Computed values

Within AMSET without the carriers' screening of phonons (r2SCAN's bands fitted to HSE06's, with spin-orbit coupling), GaPSe4 [P-42c] is found to have an AMSET electron drift mobility at T = 900 K of 8 cm² V⁻¹ s⁻¹, an AMSET power factor at 900 K and optimal electron doping of 4.0 μW/(cm K²), a Seebeck coefficient calculated with AMSET at 900 K and an electron concentration of 10¹⁹ cm⁻³ of -395 uV/K, a maximum n-type thermoelectric figure of merit at 900 K for an assumed κ_L of 0.31, a μ_e (AMSET, 900 K, second-best axis) of 7 cm² V⁻¹ s⁻¹ and an electron POP scattering rate at 900 K (undoped crystal) of 230.3 per ps.